1. Pd$_{3}$As$_{2}$S$_{8}$ [P$\bar{3}$m1, trigonal], at 300 K: r²SCAN+rVV10 50% thermal conductivity accumulation frequency at 100 nm grain size 36 cm^-1, 90% thermal conductivity accumulation frequency at 100 nm grain size 143 cm^-1
2. ErTlP$_{2}$Se$_{6}$ [P2$_{1}$, monoclinic], at 300 K: r²SCAN+rVV10 50% thermal conductivity accumulation frequency at 100 nm grain size 24 cm^-1, 90% thermal conductivity accumulation frequency at 100 nm grain size 63 cm^-1
3. Sr$_{2}$P$_{2}$TeO$_{9}$ [P$\bar{1}$, triclinic], at 300 K: r2SCAN meta-GGA 50% thermal conductivity accumulation frequency at 100 nm grain size 50 cm^-1, 90% thermal conductivity accumulation frequency at 100 nm grain size 198 cm^-1
4. MgZnO2 [P3m1], at 300 K: r2SCAN meta-GGA 50% thermal conductivity accumulation frequency at 100 nm grain size 132 cm^-1, 90% thermal conductivity accumulation frequency at 100 nm grain size 339 cm^-1
5. TlMnF4 [C2/c], at 300 K: r²SCAN+U 50% thermal conductivity accumulation frequency at 100 nm grain size 74 cm^-1, 90% thermal conductivity accumulation frequency at 100 nm grain size 525 cm^-1
6. FeGeF$_{6}$ [P$\bar{1}$, triclinic], at 600 K: r²SCAN+U 50% thermal conductivity accumulation frequency at 100 nm grain size 66 cm^-1, 90% thermal conductivity accumulation frequency at 100 nm grain size 382 cm^-1
7. NdGaO3 [Pnma], at 300 K: r2SCAN meta-GGA 50% thermal conductivity accumulation frequency at 100 nm grain size 75 cm^-1, 90% thermal conductivity accumulation frequency at 100 nm grain size 325 cm^-1
8. magnesium aluminum sulfide (Mg$_{2}$Al$_{2}$S$_{5}$) [P$\bar{3}$m1, trigonal], at 300 K: r²SCAN+rVV10 50% thermal conductivity accumulation frequency at 100 nm grain size 119 cm^-1, 90% thermal conductivity accumulation frequency at 100 nm grain size 207 cm^-1
9. lanthanum gadolinium oxide (La$_{3}$Gd$_{5}$O$_{12}$) [I2$_{1}$2$_{1}$2$_{1}$, orthorhombic], at 600 K: r2SCAN meta-GGA 50% thermal conductivity accumulation frequency at 100 nm grain size 53 cm^-1, 90% thermal conductivity accumulation frequency at 100 nm grain size 121 cm^-1
10. MgPt3(SO4)6 [R3], at 300 K: r2SCAN meta-GGA 50% thermal conductivity accumulation frequency at 100 nm grain size 41 cm^-1
11. silver titanium telluride (Ag$_{4}$TiTe$_{4}$) [I$\bar{4}$2m, tetragonal], at 300 K: r²SCAN+rVV10 50% thermal conductivity accumulation frequency at 100 nm grain size 21 cm^-1, 90% thermal conductivity accumulation frequency at 100 nm grain size 66 cm^-1
12. MgCrVP$_{2}$O$_{8}$F$_{2}$ [P$\bar{1}$, triclinic], at 300 K: r²SCAN+U 50% thermal conductivity accumulation frequency at 100 nm grain size 117 cm^-1, 90% thermal conductivity accumulation frequency at 100 nm grain size 287 cm^-1
13. dysprosium tungsten oxide (Dy$_{2}$W$_{3}$O$_{12}$) [C2/c, monoclinic], at 600 K: r2SCAN meta-GGA 50% thermal conductivity accumulation frequency at 100 nm grain size 50 cm^-1, 90% thermal conductivity accumulation frequency at 100 nm grain size 475 cm^-1
14. CaCrO4 [I41/a], at 600 K: r2SCAN meta-GGA 50% thermal conductivity accumulation frequency at 100 nm grain size 99 cm^-1, 90% thermal conductivity accumulation frequency at 100 nm grain size 429 cm^-1
15. NaSi3BO8 [P-1], at 600 K: r2SCAN meta-GGA 50% thermal conductivity accumulation frequency at 100 nm grain size 83 cm^-1, 90% thermal conductivity accumulation frequency at 100 nm grain size 600 cm^-1
16. α-TiNBr [Pmmn], at 300 K: r²SCAN+rVV10 50% thermal conductivity accumulation frequency at 100 nm grain size 111 cm^-1, 90% thermal conductivity accumulation frequency at 100 nm grain size 478 cm^-1